Calculated properties

Formula & Symmetry & Theory & Remark & Result \\
\hline
orthorhombic LiIrB & Fddd, No. 70 & DFT (PBE) & - & conventional cell volume (Z = 16) 591.4 Å³ \\
NaZnSb & P4/nmm & r2SCAN+rVV10 & - & unit cell volume (Z = 2) 142.9 Å³ \\
orthorhombic ZrIr$_{2}$Cu & Pmmn, No. 59 & r2SCAN meta-GGA & - & unit cell volume 122.5 Å³; number of atoms in the cell 8 \\
wurtzite cadmium monosulfide & - & r2SCAN meta-GGA & - & conventional cell volume 101.9 Å³; number of formula units Z 2 \\
cubic Cr$_{6}$InP & Pm$\bar{3}$, No. 200 & r2SCAN+rVV10 & - & cell volume V (8 atoms) 98.14 Å³ \\
YB3O6 & Ibam & r2SCAN meta-GGA & - & cell volume (40 atoms) 391.6 Å³ \\
BaYAgTe3 & Cmcm & HSE06+D3 & - & unit cell volume (24 atoms) 726.0 Å³ \\
LiZrPdIn & F-43m & DFT (PBEsol) & - & volume of the conventional unit cell 269.0 Å³; number of atoms in the cell 16 \\
VMn2B4 & Immm & r2SCAN meta-GGA & - & unit cell volume 114.2 Å³; number of formula units Z 2 \\
orthorhombic Pb$_{4}$SnSe$_{2}$Te$_{3}$ & Imm2, No. 44 & r2SCAN meta-GGA & - & cell volume (Z = 2) 646.1 Å³ \\
hexagonal PbGe & P6$_{3}$mc, No. 186 & r2SCAN meta-GGA & - & cell volume 127.2 Å³; number of atoms in the cell 4 \\
tetragonal K$_{3}$AgSn$_{3}$Se$_{8}$ & P4/nbm, No. 125 & r2SCAN+rVV10 & - & volume of the unit cell 875.7 Å³; number of formula units Z 2; volume per atom 29.19 Å³ \\
tetragonal FeIr$_{4}$ & I4/m, No. 87 & HISS & not the ground state & cell volume (Z = 2) 137.4 Å³ \\
tetragonal RbAgTe & P4/nmm, No. 129 & r2SCAN+rVV10 & - & cell volume (6 atoms) 192.4 Å³; volume per atom 32.06 Å³ \\
Pd2SeS & P-4m2 & r2SCAN meta-GGA & - & volume of the unit cell 81.28 Å³; number of formula units Z 1 \\
orthorhombic ScAl$_{3}$N$_{4}$ & Amm2, No. 38 & DFT (PBEsol) & - & unit cell volume 182.6 Å³; number of formula units Z 2; volume per atom 11.41 Å³ \\
trigonal ZrNbTiN$_{3}$ & P$\bar{3}$m1, No. 164 & optB86b-vdW & - & unit cell volume 129.1 Å³; number of formula units Z 2 \\
triclinic C$_{34}$H$_{42}$N$_{6}$NiS$_{4}$ & P$\bar{1}$, No. 2 & vdW-DF3-opt1 & - & unit cell volume (Z = 1) 846.1 Å³ \\
hexagonal zinc monoselenide (ZnSe) & P6$_{2}$22, No. 180 & Stillinger-Weber (force field) & - & unit-cell volume (6 atoms) 129.8 Å³ \\
rhombohedral MgAsSe$_{3}$ & R$\bar{3}$, No. 148 & r2SCAN+rVV10 & - & volume of the conventional unit cell (hexagonal axes, 30 atoms) 745.2 Å³ \\
rhombohedral W$_{2}$CoIr$_{3}$ & R$\bar{3}$m, No. 166 & PET-OMat-S (machine-learned potential) & not the ground state & conventional cell volume (hexagonal axes, 18 atoms) 265.3 Å³; volume per atom 14.74 Å³ \\
tetragonal Nb$_{2}$FeIr$_{2}$CoAl$_{2}$ & P$\bar{4}$m2, No. 115 & HSE06 hybrid DFT & doubtful & unit cell volume 116.3 Å³; number of atoms in the cell 8; volume per atom 14.54 Å³ \\
tetragonal Pb$_{2}$ZrSnO$_{6}$ & P4/mmm, No. 123 & DFT (PBE) & - & unit cell volume 145.9 Å³; number of atoms in the cell 10 \\
orthorhombic Sr$_{3}$CuFe$_{2}$O$_{8}$ & Pmmm, No. 47 & r2SCAN meta-GGA & - & volume of the unit cell (14 atoms) 167.4 Å³ \\
Ca8Bi4SO & Cmmm & MACE-MPA-0 (machine-learned potential) & - & unit-cell volume (28 atoms) 830.6 Å³ \\
Pt2Mo-type VNi$_{2}$ & - & MEAM (force field) & doubtful: it relaxed to a cell whose proportions differ from the given one's by over 8% & unit cell volume (Z = 2) 72.85 Å³ \\
tetragonal TaPt$_{4}$ & I4/m, No. 87 & r2SCAN+SOC & - & volume of the unit cell (Z = 2) 155.5 Å³ \\
fluorite-type CoSi2 & Fm-3m & AM05 & - & cell volume V (12 atoms) 149.1 Å³ \\
rhombohedral V$_{2}$MoP$_{3}$ & R32, No. 155 & r2SCAN meta-GGA & - & unit-cell volume (hexagonal axes) 246.3 Å³; number of atoms in the cell 18; volume per atom 13.68 Å³ \\
orthorhombic HfTiN & Pmn2$_{1}$, No. 31 & SevenNet-l3i5 (machine-learned potential) & - & conventional cell volume 83.55 Å³; number of atoms in the cell 6; volume per atom 13.92 Å³ \\
rhombohedral Li$_{2}$PbSnBi$_{5}$Sb & R3m, No. 160 & r2SCAN+rVV10 & - & cell volume (hexagonal axes, Z = 3) 924.3 Å³; volume per atom 30.81 Å³ \\
orthorhombic Mg$_{3}$YTe$_{4}$ & Cmmm, No. 65 & SCAN & - & volume of the conventional unit cell 439.7 Å³; number of atoms in the cell 16 \\